DFT results

- Y6AlS3 in P2_1/m: r2SCAN+rVV10 V/N 25 A^3/atom
- Cu2ZnGeTe3S in Cm, interstitial H, in the growth that favours it most: r2SCAN+rVV10 with HSE06 band edges defect formation energy at mid-gap 1.69 eV
- Sc3MgAl2 in P4/mmm: DFT (r2SCAN) volume-specific absorption cross-section σ_abs/V of a small sphere in H₂O (400–700 nm) 18 μm²/μm³, volume-specific absorption cross-section σ_abs/V of a small sphere in H₂O (700–1350 nm) 3.8 μm²/μm³
- ZrTe in P-6m2, +1.5% uniaxial strain along [11-20]: DFT (LDA) lowest ω_opt(Γ) (< 0 if imaginary) 210.5 cm^-1
- CaNiAl4(021) surface in Cmcm, no spin: DFT (r2SCAN) workfunction 3.5 eV
- CaAg4Cl6 in Cm: r2SCAN+rVV10 heat of formation -1.2 eV/atom
- BaBiAlSe4 in P2_1/m: r2SCAN+rVV10 hole effective mass along b 0.38 m_e, hole effective mass m_h* at 2° from the (001) normal 2.1 m_e, hole effective mass at 2° from the a axis 4.1 m_e
- Ru(SO4)2 in C2/m: r2SCAN+rVV10 elastic stiffness constant C46 -2.0 GPa
- Ba2NpNbO6 in C2/m: r2SCAN+U heat of formation -3.3 eV/atom
- Sc2HI3 in C2/m: r2SCAN+rVV10 size of the spin moment per scandium atom with spin-orbit interaction included 0.23 μ_B
- AuSbS2 in C2/c: r2SCAN+rVV10 band gap pressure coefficient -254 meV/GPa, calculated band-gap deformation potential dE_g/d ln V 4.05 eV, calculated dE_g^dir/d ln V 4.05 eV, incompressibility K 16.0 GPa
- CeTh2N4 in Pbam: r2SCAN+SOC magnitude of the valence-band spin splitting 0.00 meV, α (VB spin splitting) 0.00 eV Å, spin splitting of the conduction band 0.00 meV, conduction-band spin-splitting coefficient α 0.00 eV Å
- TiSnS3 in Pnma, holes: r2SCAN+SOC (remark: The undoped crystal's own electrons and holes change the coefficient by 10 μV/K or more up to 10¹⁹ per cm³ at 600 K and up to 10²⁰ at 900 K, and the second set's often at heavier doping and lower temperature too. Those values hang on the gap, and on giving electrons and holes the same relaxation time. r2SCAN usually makes a gap too narrow. HSE06 gives these bands a gap of 0.82 eV) Seebeck coefficient at room temperature and a carrier concentration of 1e+18 cm⁻³ 483 uV/K, Seebeck coefficient at room temperature and a carrier concentration of 1e+19 cm⁻³ 289 uV/K, Seebeck coefficient at room temperature and a carrier concentration of 1e+20 cm⁻³ 116 uV/K, Seebeck coefficient at room temperature and a carrier concentration of 1e+21 cm⁻³ 21 uV/K
- Mo3Sb7 in Im-3m, +1% uniaxial strain along [001]: DFT (PBEsol) V/N 22 A^3/atom
- Cu3SiTe in P1: r2SCAN+rVV10 heat of formation -0.1 eV/atom
- PbIBr2 in C2/m: r2SCAN+rVV10 shortest I–I distance 2.73 Å, nearest-neighbour Pb–Br distance 2.97 Å
- SrAgScF6 in P-31c: DFT (r2SCAN) shear modulus G 17.1 GPa, Young's modulus 46.7 GPa, Poisson ratio 0.36, crystal density 4.00 g/cc, incompressibility K 52.2 GPa, elastic anisotropy index Aᵁ 1.9
- La4Rh3 in R-3m: DFT (r2SCAN) reflectance at a wavelength of 450 nm 49 %, reflectance at a wavelength of 550 nm 48 %, reflectance at a wavelength of 633 nm 50 %, reflectance at a wavelength of 650 nm 50 %
- HfTaW in Imma: hybrid DFT (HSE06) V/N 19 A^3/atom
- Na2LiScCl6 in R3: DFT (r2SCAN) size of the Sc NMR quadrupolar coupling C_Q 0.262 MHz, frequency of the uppermost Sc NQR line 0.056 MHz
- Na2SiTeO6 in R3: ωB97X calculated direct band gap 10.46 eV
- AgPb4O4Cl in P4/n: r2SCAN+rVV10 band gap pressure coefficient -129 meV/GPa, calculated band-gap deformation potential dE_g/d ln V 3.05 eV, calculated dE_g^dir/d ln V -0.08 eV, incompressibility K 23.5 GPa
- GaAl5 in P-3m1: DFT (r2SCAN) CIELAB lightness L* 96, a* coordinate in CIELAB color space 0.00, yellowness (b*) -1, CIE 1976 a,b chroma 1
- SrLaMgTaO6 in Pc: DFT (r2SCAN) main Raman peak position 783 cm^-1, area percentage of the strongest Raman peak 17, Raman efficiency of the strongest peak 93 ×10⁻⁹ per cm per sr, total Raman scattering efficiency S 550 ×10⁻⁹ per cm per sr, average high-frequency dielectric constant ε_∞ 4.17